Computed values

Sc2Zn15In2 (R-3m) | r2SCAN | absorption cross section per unit volume of a small sphere in water from 400 to 700 nm 7.3 μm²/μm³ | absorption cross section per unit volume of a small sphere in water from 700 to 1350 nm 3.4 μm²/μm³
YMn7O12 (Im-3) | r2SCAN+U | absorption cross section per unit volume of a small sphere in water from 400 to 700 nm 11 μm²/μm³ | absorption cross section per unit volume of a small sphere in water from 700 to 1350 nm 25 μm²/μm³
Hf2Rh5P (Pbam) | r2SCAN | absorption cross section per unit volume of a small sphere in water from 400 to 700 nm 9.2 μm²/μm³ | absorption cross section per unit volume of a small sphere in water from 700 to 1350 nm 3.2 μm²/μm³
Ag9Au2Sb (P4/mmm) | r2SCAN | absorption cross section per unit volume of a small sphere in water from 400 to 700 nm 27 μm²/μm³ | absorption cross section per unit volume of a small sphere in water from 700 to 1350 nm 1.8 μm²/μm³
La4B4Br5 (C2/m) | r2SCAN+rVV10 | absorption cross section per unit volume of a small sphere in water from 400 to 700 nm 13 μm²/μm³ | absorption cross section per unit volume of a small sphere in water from 700 to 1350 nm 10 μm²/μm³
Y3Ru2Au (P4/mmm) | r2SCAN | absorption cross section per unit volume of a small sphere in water from 400 to 700 nm 21 μm²/μm³ | absorption cross section per unit volume of a small sphere in water from 700 to 1350 nm 5.9 μm²/μm³
NbV2Mo (Pmma) | r2SCAN | absorption cross section per unit volume of a small sphere in water from 400 to 700 nm 11 μm²/μm³ | absorption cross section per unit volume of a small sphere in water from 700 to 1350 nm 3.6 μm²/μm³
Sc8RuCu2 (C2/m) | r2SCAN | absorption cross section per unit volume of a small sphere in water from 400 to 700 nm 16 μm²/μm³ | absorption cross section per unit volume of a small sphere in water from 700 to 1350 nm 5.2 μm²/μm³
CoNiPt2 (Pmmm) | r2SCAN | absorption cross section per unit volume of a small sphere in water from 400 to 700 nm 12 μm²/μm³ | absorption cross section per unit volume of a small sphere in water from 700 to 1350 nm 3.4 μm²/μm³
Ca2Pd3As2 (C2/m) | r2SCAN | absorption cross section per unit volume of a small sphere in water from 400 to 700 nm 19 μm²/μm³ | absorption cross section per unit volume of a small sphere in water from 700 to 1350 nm 6.8 μm²/μm³
SrPdAu2 (R-3m) | r2SCAN | absorption cross section per unit volume of a small sphere in water from 400 to 700 nm 23 μm²/μm³ | absorption cross section per unit volume of a small sphere in water from 700 to 1350 nm 6.2 μm²/μm³
Ni4CuSb (C2/m) | r2SCAN | absorption cross section per unit volume of a small sphere in water from 400 to 700 nm 21 μm²/μm³ | absorption cross section per unit volume of a small sphere in water from 700 to 1350 nm 5.5 μm²/μm³
Ni8Au (I4/mmm) | r2SCAN | absorption cross section per unit volume of a small sphere in water from 400 to 700 nm 16 μm²/μm³ | absorption cross section per unit volume of a small sphere in water from 700 to 1350 nm 3.3 μm²/μm³
Bi3As (Pmm2) | r2SCAN+rVV10 | absorption cross section per unit volume of a small sphere in water from 400 to 700 nm 8.0 μm²/μm³ | absorption cross section per unit volume of a small sphere in water from 700 to 1350 nm 2.0 μm²/μm³
YIr2Si4 (Pnma) | r2SCAN | absorption cross section per unit volume of a small sphere in water from 400 to 700 nm 9.7 μm²/μm³ | absorption cross section per unit volume of a small sphere in water from 700 to 1350 nm 7.0 μm²/μm³
ZrMn6Ge6 (P6/mmm) | r2SCAN | absorption cross section per unit volume of a small sphere in water from 400 to 700 nm 12 μm²/μm³ | absorption cross section per unit volume of a small sphere in water from 700 to 1350 nm 3.6 μm²/μm³
MgIn2 (P2/m) | r2SCAN | absorption cross section per unit volume of a small sphere in water from 400 to 700 nm 4.2 μm²/μm³ | absorption cross section per unit volume of a small sphere in water from 700 to 1350 nm 1.1 μm²/μm³
RhPdPt2 (P4/mmm) | r2SCAN | absorption cross section per unit volume of a small sphere in water from 400 to 700 nm 10 μm²/μm³ | absorption cross section per unit volume of a small sphere in water from 700 to 1350 nm 2.1 μm²/μm³
ordered LaMg1.5Zn0.5 (R-3m) | r2SCAN | absorption cross section per unit volume of a small sphere in water from 400 to 700 nm 22 μm²/μm³ | absorption cross section per unit volume of a small sphere in water from 700 to 1350 nm 4.0 μm²/μm³
Ca2PdGa (R3m) | r2SCAN+rVV10 | absorption cross section per unit volume of a small sphere in water from 400 to 700 nm 52 μm²/μm³ | absorption cross section per unit volume of a small sphere in water from 700 to 1350 nm 7.2 μm²/μm³
Mn4InC2As (P-6m2) | r2SCAN | absorption cross section per unit volume of a small sphere in water from 400 to 700 nm 10 μm²/μm³ | absorption cross section per unit volume of a small sphere in water from 700 to 1350 nm 3.5 μm²/μm³
ordered ScTe0.2Se0.8 (Immm) | r2SCAN | absorption cross section per unit volume of a small sphere in water from 400 to 700 nm 33 μm²/μm³ | absorption cross section per unit volume of a small sphere in water from 700 to 1350 nm 12 μm²/μm³
Ag7Au3In2 (Cmmm) | r2SCAN | absorption cross section per unit volume of a small sphere in water from 400 to 700 nm 24 μm²/μm³ | absorption cross section per unit volume of a small sphere in water from 700 to 1350 nm 1.7 μm²/μm³
Ba2SnGe (Amm2) | r2SCAN | absorption cross section per unit volume of a small sphere in water from 400 to 700 nm 12 μm²/μm³ | absorption cross section per unit volume of a small sphere in water from 700 to 1350 nm 4.5 μm²/μm³
Zr5NbRu4 (P4/mmm) | r2SCAN | absorption cross section per unit volume of a small sphere in water from 400 to 700 nm 12 μm²/μm³ | absorption cross section per unit volume of a small sphere in water from 700 to 1350 nm 4.6 μm²/μm³
Ti3AsN2 (P6_3/mmc) | r2SCAN | absorption cross section per unit volume of a small sphere in water from 400 to 700 nm 21 μm²/μm³ | absorption cross section per unit volume of a small sphere in water from 700 to 1350 nm 3.3 μm²/μm³
LiAcPt2Si2 (P-3m1) | r2SCAN | absorption cross section per unit volume of a small sphere in water from 400 to 700 nm 22 μm²/μm³ | absorption cross section per unit volume of a small sphere in water from 700 to 1350 nm 7.8 μm²/μm³
CrMnFe2 (F-43m) | r2SCAN | absorption cross section per unit volume of a small sphere in water from 400 to 700 nm 11 μm²/μm³ | absorption cross section per unit volume of a small sphere in water from 700 to 1350 nm 3.5 μm²/μm³
Y4BSeS2 (I-4m2) | r2SCAN | absorption cross section per unit volume of a small sphere in water from 400 to 700 nm 22 μm²/μm³ | absorption cross section per unit volume of a small sphere in water from 700 to 1350 nm 11 μm²/μm³
Nb2MoCr (P4/mmm) | r2SCAN | absorption cross section per unit volume of a small sphere in water from 400 to 700 nm 9.7 μm²/μm³ | absorption cross section per unit volume of a small sphere in water from 700 to 1350 nm 3.9 μm²/μm³
Ni2Zn5 (P4/mbm) | r2SCAN | absorption cross section per unit volume of a small sphere in water from 400 to 700 nm 12 μm²/μm³ | absorption cross section per unit volume of a small sphere in water from 700 to 1350 nm 7.7 μm²/μm³
CaScZn4 (F-43m) | r2SCAN | absorption cross section per unit volume of a small sphere in water from 400 to 700 nm 29 μm²/μm³ | absorption cross section per unit volume of a small sphere in water from 700 to 1350 nm 3.5 μm²/μm³